Calculations on γ-Sr3WO6 with r2SCAN meta-GGA yield a unit-cell volume of 1720 Å³ and a number of formula units Z of 12. Calculations on Si2C [I-4m2] with DFT (PBEsol) yield a unit-cell volume of 154.2 Å³ and a number of atoms in the cell of 12.